Simulation summary

Compound  Space group  System  Theory  Result
orthorhombic Pt₂TiGa  Pmmn, #59  -  r²SCAN  states at Fermi level with spin-orbit coupling 0.61 per eV per atom
monoclinic La₆GeSe₃S₂  C2/m, #12  -  r2SCAN+rVV10  colour CIELAB (L*) 56; colour CIELAB (a*) 2; colour CIELAB (b*) 3; colour CIELAB (C*) 4
monoclinic Sr₂Pt₃O₈  C2/m, #12  mobile holes (h⁺)  HSE06+SOC  highest power factor over relaxation time (300 K) 8.3 ×10¹⁰ W/(m K² s); highest power factor over relaxation time (600 K) 12 ×10¹⁰ W/(m K² s); highest power factor over relaxation time (900 K) 13 ×10¹⁰ W/(m K² s)
monoclinic NaAg₂SnF₈  P2/m, #10  -  r2SCAN+rVV10  Curie Weiss temperature 237 K